Calculated properties

formula  symmetry  functional  calculated E$_g$ [eV]  observed
hexagonal Gd$_2$O$_3$  P$\bar{3}$m1, no. 164  HSE03  5.0  Gd2O3 (cubic, Ia-3): band gap = 5.4 eV